1. ScAuGe in F-43m, 300 K: DFT-r2SCAN lattice thermal conductivity 14 W/(m K), isotopically pure lattice thermal conductivity 14 W/(m K), lattice thermal conductivity in 100 nm grains 5.3 W/(m K), lattice thermal diffusivity 7.4 mm²/s, isochoric heat capacity 1.94 MJ/(m³ K), heat capacity weighted anharmonic linewidth percent of frequency 0.94
2. 9R-BaMnO3 in R-3m, at 300 K: r²SCAN+U lattice thermal conductivity 6.3 W/(m K), isotopically pure lattice thermal conductivity 6.3 W/(m K), lattice thermal conductivity in 100 nm grains 4.4 W/(m K), lattice thermal diffusivity 2.5 mm²/s, isochoric heat capacity 2.50 MJ/(m³ K), heat capacity weighted anharmonic linewidth percent of frequency 1.4
3. La2ZnPdO6 in P21/c, 600 K: DFT-r2SCAN lattice thermal conductivity 2.2 W/(m K), isotopically pure lattice thermal conductivity 2.2 W/(m K), lattice thermal conductivity in 100 nm grains 1.8 W/(m K), lattice thermal diffusivity 0.69 mm²/s, isochoric heat capacity 3.14 MJ/(m³ K), heat capacity weighted anharmonic linewidth percent of frequency 6.2
4. CuIn5Te8 in P-42m, 600 K: r²SCAN+rVV10 lattice thermal conductivity 1.1 W/(m K), isotopically pure lattice thermal conductivity 1.1 W/(m K), lattice thermal conductivity in 100 nm grains 0.83 W/(m K), lattice thermal diffusivity 0.92 mm²/s, isochoric heat capacity 1.20 MJ/(m³ K), heat capacity weighted anharmonic linewidth percent of frequency 5.0
5. NaGdO2 in I41/amd, 600 K: DFT-r2SCAN lattice thermal conductivity 2.8 W/(m K), isotopically pure lattice thermal conductivity 2.8 W/(m K), lattice thermal conductivity in 100 nm grains 2.0 W/(m K), lattice thermal diffusivity 1.0 mm²/s, isochoric heat capacity 2.81 MJ/(m³ K), heat capacity weighted anharmonic linewidth percent of frequency 7.3
6. K2Mn3S4 in P2/c, at 300 K: DFT-r2SCAN lattice thermal conductivity 1.2 W/(m K), isotopically pure lattice thermal conductivity 1.2 W/(m K), lattice thermal conductivity in 100 nm grains 1.0 W/(m K), lattice thermal diffusivity 0.75 mm²/s, isochoric heat capacity 1.64 MJ/(m³ K), heat capacity weighted anharmonic linewidth percent of frequency 2.8
7. Mg2SnGeN4 in Pmn21, at 600 K: DFT-r2SCAN lattice thermal conductivity 23 W/(m K), isotopically pure lattice thermal conductivity 24 W/(m K), lattice thermal conductivity in 100 nm grains 10 W/(m K), lattice thermal diffusivity 7.7 mm²/s, isochoric heat capacity 2.95 MJ/(m³ K), heat capacity weighted anharmonic linewidth percent of frequency 0.96
8. CsNiBr3 in P63/mmc, 300 K: r²SCAN+U+rVV10 lattice thermal conductivity (a) 0.59 W/(m K), lattice thermal conductivity (b) 0.59 W/(m K), lattice thermal conductivity (c) 2.2 W/(m K)